{"compound": "Mg8Ag6In", "space_group": "R-3", "method": "r²SCAN", "worst-axis resistivity scaling figure of merit ρ_0 × λ [×10⁻¹⁶ Ω m²]": 14.5}
{"compound": "monoclinic Ba7Sb4O", "space_group": "C2/m, #12", "method": "r2SCAN+rVV10", "cell volume per atom [Å³ per atom]": 42.0}
{"compound": "Ba2SrAl2SnO9", "space_group": "P-3m1", "method": "PET-OMat-S (machine-learned potential)", "cell volume per atom [Å³ per atom]": 12.8}
{"compound": "orthorhombic Ru6ZrY5", "space_group": "Immm, #71", "method": "r²SCAN", "bare intraband plasma frequency ħω_p [eV]": 6.08, "minimum unscreened plasma energy over polarizations [eV]": 5.79, "energy of the lowest plasmon mode [eV]": 11.71, "negative of the ratio of the real to the imaginary part of the permittivity at 633 nm": 0.01, "solar absorptance at zero transmittance [%]": 42, "daylight transmission at 10 nm thickness [%]": 36}
{"compound": "Pu2Cl5", "space_group": "C2/c", "method": "r2SCAN+rVV10 shifted to the HSE06 gap", "calculated offset of the absorption onset above the band gap [eV]": 0.02, "energy at which direct absorption first reaches 10 per micrometre [eV]": 0.46, "direct absorption coefficient at 589 nm [per μm]": 1.7, "maximum theoretical PV efficiency for a 0.5-micrometer-thick absorber (direct absorption only) [%]": 9.5}
{"compound": "γ-In2Se3", "space_group": "P61", "system": "(10-10) surface, ending in Se over half a plane of Se, 2 In, half a plane of Se and Se, from the bulk band edges", "method": "r2SCAN+rVV10", "surface ionisation energy [eV]": 5.73}
{"compound": "delafossite CuLaO2", "method": "PBE+D3", "remark": "the highest polar mode's", "long-wavelength transverse optical (TO) phonon frequency [cm⁻¹]": 603}
{"compound": "orthorhombic SiSeS", "space_group": "Cmmm, #65", "system": "N_S", "method": "r2SCAN+rVV10 with HSE06 band edges", "remark": "further charges may be stable", "ZPL position for electron capture by a center of charge 0 [eV]": 1.76, "Franck–Condon shift for electron capture at charge 0 [eV]": 0.29, "average vibrational quantum for electron capture by a centre of charge 0 [meV]": 80, "classical energy barrier to non-radiative electron capture by the defect in charge state 0 [eV]": 1.84, "emission maximum assuming radiative electron capture by a center of charge 0 [eV]": 1.47, "PL FWHM (300 K, electron capture, initial charge 0) [eV]": 0.38}
{"compound": "cubic PtHfSr2O6", "space_group": "Fm-3m, #225", "method": "DD-RSH-CAM", "calculated band gap [eV]": 4.84}
{"compound": "tetragonal GaNb5Si2", "space_group": "I4/mcm, #140", "method": "r²SCAN", "volume-specific absorption cross-section σ_abs/V of a small sphere in H₂O (400–700 nm) [μm²/μm³]": 12, "volume-specific absorption cross-section σ_abs/V of a small sphere in H₂O (700–1350 nm) [μm²/μm³]": 4.5}
{"compound": "RbK2LiPb4", "space_group": "Cmcm", "method": "r²SCAN", "hull distance [meV atom⁻¹]": 0.0, "cohesive energy [eV per atom]": 2.29, "D_calc [g/cm³]": 5.56, "ΔE_f with SOC [eV per atom]": -0.401}
{"compound": "orthorhombic GaAu14Ge", "space_group": "Amm2, #38", "method": "r²SCAN", "closest Au–Ga contact distance [angstrom]": 2.83, "closest Au–Ge contact distance [angstrom]": 2.84, "Au–Au nearest-neighbor distance [angstrom]": 2.88}
{"compound": "hexagonal AlMg4B10", "space_group": "P6/mmm, #191", "method": "r²SCAN", "bulk elastic modulus [GPa]": 162}
{"compound": "tetragonal NiZr3", "space_group": "P4/mmm, #123", "method": "rev-vdW-DF2", "lowest q = 0 optical phonon frequency ν_opt (minus sign if imaginary) [cm⁻¹]": 105.2}
{"compound": "SrSiO3", "space_group": "Pm-3m", "system": "Cl on O's site", "method": "DD-RSH-CAM", "ε(+/0) − E_v [eV]": 5.79, "E_c − ε(+/0) [eV]": 0.35}
{"compound": "monoclinic GaZn2Pt8", "space_group": "C2/m, #12", "method": "r²SCAN", "worst-axis resistivity scaling figure of merit ρ_0 × λ [×10⁻¹⁶ Ω m²]": 19.3}
{"compound": "cubic Ru2TaY", "space_group": "Fm-3m, #225", "method": "r²SCAN", "average volume of yttrium atoms by Bader partitioning [Å^3]": 12.5, "average volume of tantalum atoms by Bader partitioning [Å^3]": 15.5, "average volume of ruthenium atoms by Bader partitioning [Å^3]": 20.5}
{"compound": "monoclinic ZrSc2YS4", "space_group": "P2/m, #10", "method": "r²SCAN", "partial DOS of Y 4d states at E_F per eV and Y atom": 0.56, "partial DOS of Sc 3d states at E_F per eV and Sc atom": 0.82, "partial DOS of Zr 4d states at E_F per eV and Zr atom": 1.36, "partial DOS of S 3p states at E_F per eV and S atom": 0.081}
{"compound": "trigonal MoWS4", "space_group": "P-3m1, #164", "system": "Re_Mo, optimal growth conditions for forming the defect", "method": "r2SCAN+rVV10 with HSE06 band edges", "formation energy with the Fermi level at midgap [eV]": 0.79}
{"compound": "Hg4Zn4SeSTe6", "space_group": "P1", "method": "M08-SO", "calculated E_g^dir [eV]": 2.221}
{"compound": "monoclinic IrSr2Ba", "space_group": "Cm, #8", "method": "r2SCAN+rVV10", "layer exfoliation energy [meV/Å^2]": 33.8, "exfoliation energy [meV atom⁻¹]": 208, "exfoliation energy relative to a lower-energy bulk stacking [meV/Å^2]": 34.9, "density of states D(E_F) of the free-standing layer [per eV per atom]": 0.84, "vacuum potential jump across the isolated layer [eV]": 0.25}
{"compound": "trigonal Os2MnO6", "space_group": "P-31m, #162", "method": "r2SCAN+U", "remark": "the magnetic order is undecided", "largest local moment [μB]": 4.06, "μ_0M [T]": 0.11, "energy advantage of parallel spin alignment over the best alternative arrangement [meV per magnetic atom]": -203}
{"compound": "ScAlO3 perovskite", "space_group": "Pnma", "expt.": "bulk modulus 218 GPa (GdFeO3-type perovskite, isothermal, from high-pressure compression)", "method": "r²SCAN", "bulk elastic modulus [GPa]": 228}
{"compound": "hexagonal InPtPdLa", "space_group": "P-6m2, #187", "method": "r²SCAN", "interband imaginary permittivity ε″ at 3 eV": 11, "interband imaginary permittivity ε″ at 5 eV": 8.0}